crystal & method & band offset VBM(Ge) − VBM(Li$_2$ZrF$_6$) [eV] & band offset CBM(Ge) − CBM(Li$_2$ZrF$_6$) [eV] \\
\hline
germanium (111) grown on lithium hexafluorozirconate (10$\bar{1}$0) & r2SCAN+rVV10 with HSE06 band edges & 5.93 & -2.39 \\